Computed values

| Compound | Symmetry | Functional | Remark | Result |
|---|---|---|---|---|
| TiSnPb2O6 | P4/mmm, No. 123 | DFT-LDA | - | conventional cell volume (10 atoms) 126.3 Å³ |
| Al2Y2C3 | R-3m, No. 166 | r²SCAN+D3 | - | conventional cell volume (hexagonal axes, 21 atoms) 289.6 Å³ |
| Al4CuCo | P4/mmm, No. 123 | MACE-MPA-0 (machine-learned potential) | - | conventional cell volume 92.91 Å³; number of atoms in the cell 6 |
| SnBaLi | P63/mmc, No. 194 | r2SCAN meta-GGA | - | conventional cell volume 200.5 Å³; number of formula units Z 2; volume per atom 33.42 Å³ |
| InAl3P3As | Cm | GGA-PBEsol | - | conventional cell volume 354.7 Å³; number of atoms in the cell 16; volume per atom 22.17 Å³ |
| Ag2K2GeS4 | Fddd, No. 70 | GGA-PBEsol | - | conventional cell volume (Z = 8) 1725 Å³; volume per atom 23.95 Å³ |
| Hf2Zr2CN3 | Cmmm | r2SCAN meta-GGA | - | conventional cell volume 193.0 Å³; number of formula units Z 2; volume per atom 12.06 Å³ |
| Ir2ZnSi | P4/mmm | r²SCAN-L | - | conventional cell volume (Z = 1) 54.49 Å³ |
| Pd2Nb | Fmmm, No. 69 | SOGGA | - | conventional cell volume 184.8 Å³; number of atoms in the cell 12 |
| CsPO2F2 | Imma | HSE06 hybrid DFT | - | conventional cell volume (Z = 4) 487.2 Å³ |
| Na4SiCO6 | C2, No. 5 | WC | - | conventional cell volume (Z = 2) 299.2 Å³ |
| TlCsTe | Pnma, No. 62 | r2SCAN meta-GGA | - | conventional cell volume (Z = 4) 528.6 Å³; volume per atom 44.05 Å³ |
| NaMnC3N3 | R-3, No. 148 | r2SCAN meta-GGA | - | conventional cell volume (hexagonal axes) 692.6 Å³; number of formula units Z 6 |
| PtICl | Pc, No. 7 | r²SCAN+rVV10 | - | conventional cell volume 161.4 Å³; number of formula units Z 2; volume per atom 26.90 Å³ |
| CuCoRu2 | Pmmm, No. 47 | GGA-PBEsol | doubtful | conventional cell volume 48.35 Å³; number of atoms in the cell 4 |
| KNaAu2O4 | Amm2 | r²SCAN+rVV10 | - | conventional cell volume 230.6 Å³; number of formula units Z 2 |
| CuLiTe | P4/nmm, No. 129 | r2SCAN meta-GGA | - | conventional cell volume (Z = 2) 114.8 Å³ |
| Ag3CuAl2 | P4mm | r2SCAN meta-GGA | - | conventional cell volume 93.12 Å³; number of atoms in the cell 6 |
| TaMnSe2Te2 | P-6m2, No. 187 | rVV10 | not the ground state | conventional cell volume 146.7 Å³; number of formula units Z 1; volume per atom 24.45 Å³ |
| TiSc3O6 | P-62m, No. 189 | r2SCAN meta-GGA | - | conventional cell volume (10 atoms) 141.6 Å³ |
| Zr4AsC2S | P-6m2, No. 187 | revTPSS | - | conventional cell volume (Z = 1) 126.4 Å³; volume per atom 15.80 Å³ |
| MgPtAu | Cmmm | r2SCAN meta-GGA | - | conventional cell volume 194.5 Å³; number of atoms in the cell 12; volume per atom 16.21 Å³ |
| RuSrO3 | Cmcm, No. 63 | MACE-MPA-0 (machine-learned potential) | - | conventional cell volume (20 atoms) 250.5 Å³; volume per atom 12.52 Å³ |
| WCa3O6 | P21/c, No. 14 | r²SCAN+U | - | conventional cell volume (Z = 2) 257.0 Å³; volume per atom 12.85 Å³ |
| ThBa2As2 | P-3m1, No. 164 | GGA-PBEsol | - | conventional cell volume 188.0 Å³; number of formula units Z 1 |
| Fe2Ir4Cu3 | C2/m | PET-OMat-S (machine-learned potential) | - | conventional cell volume 235.4 Å³; number of atoms in the cell 18 |
| InBiBa2O6 | R-3, No. 148 | HSE06 hybrid DFT | - | conventional cell volume (hexagonal axes, 30 atoms) 450.0 Å³ |
| InAuOSe | P4mm, No. 99 | GGA-PBEsol | - | conventional cell volume (8 atoms) 144.3 Å³ |
| MnSrF6 | R-3m, No. 166 | GGA-PBEsol | - | conventional cell volume (hexagonal axes) 295.7 Å³; number of formula units Z 3 |
| PdSeO3 | P21/m, No. 11 | rev-vdW-DF2 | - | conventional cell volume 150.8 Å³; number of atoms in the cell 10 |
| Au3PoO6 | C2/m, No. 12 | r2SCAN meta-GGA | - | conventional cell volume (20 atoms) 297.4 Å³ |
| YCl3 | C2/m | MS2 | - | conventional cell volume (16 atoms) 528.6 Å³; volume per atom 33.04 Å³ |